Simulation summary

* C7H7MgNO6 (C2/c, monoclinic): HSE06 hybrid DFT calculated energy band gap 4.91 eV
* Hf-Ni-Au compound HfNi4Au (F-43m, cubic): PBEsol+DMFT max. long-lived d moment (PM state) 0.107 Bohr magnetons, maximum instantaneous local moment of a d shell 1.014 Bohr magnetons, QP mass enhancement 1.550
* NiCu2GeP4 (I4/mmm): r2SCAN+rVV10 V/N 14.1 Å3/atom
* beta-LiAsSe2, antisite arsenic on the lithium sublattice: r2SCAN with HSE06 band edges (remark: further charges may be stable) (+1/+2) double donor level above the valence band 1.20 eV, (+1/+2) double donor level below the conduction band 0.09 eV, (0/+1) donor level below the conduction band 0.02 eV
* Ba2NiTeO6 (R-3m): r2SCAN+U Bader partial charge averaged over Ba sites 1.63 e, Bader partial charge averaged over Ni sites 1.33 e, Bader partial charge averaged over Te sites 3.39 e, Bader partial charge averaged over O sites -1.33 e
* TaNi2TeSe (2L): r2SCAN+rVV10 normal traction–separation stiffness 53.8 GPa/nm, shear-mode force constant per unit area 14.4 GPa/nm, vdW gap between facing atomic planes 3.283 Å
* rhombohedral As(0001) deposited on body-centered cubic W(100), coincidence cell 4: r2SCAN+rVV10 ideal work of separation (W_sep) 3.19 J/m², shortest interatomic distance across the interface 2.50 Å, CPD -0.129 eV
* Hf-Au-Al compound Hf2AuAl2 (C2/m, monoclinic): r2SCAN meta-GGA Drude plasma frequency 3.27 eV, √⟨v_F²⟩ 4.68 ×10⁵ m/s, bulk resistivity × electron mean free path 22.4 ×10⁻¹⁶ Ω m², minimum plasma energy ħω_p 2.85 eV, Drude plasma energy (maximum over directions) 3.76 eV, ρ × λ (best axis) 17.4 ×10⁻¹⁶ Ω m²
* yttrium nickel boride YNi3B2 (P6/mmm, hexagonal): DFT (PBEsol) heat of formation -0.50 eV/atom
* NaAcOBr2 (P4/nmm): r2SCAN+rVV10 zz component of the O electric-field-gradient tensor in its principal axis system 0.41 ×10²¹ V/m², EFG asymmetry (O) 0.00, unsigned quadrupole coupling constant (QCC) of O 0.255 MHz, highest NQR transition frequency for O 0.076 MHz
* magnesium nickel zinc nitride MgNi6ZnN2 (Fm-3m, cubic): r2SCAN meta-GGA zz component of the N electric-field-gradient tensor in its principal axis system 0.00 ×10²¹ V/m²
* CdI2-type tin diselenide: HSE06 hybrid DFT high-frequency relative permittivity 8.70, refractive index (RI) 2.95, refractive index anisotropy (Δn) 0.477, sub-gap reflectivity R 0.244, αel 13.6 Å³ per formula unit [expt.: electronic permittivity = 9.4 (along c, infrared reflectivity), refractive index = 2.88 (along c), size of the birefringence = 0.38 (CdI2 type, single crystal, at 1000 nm)]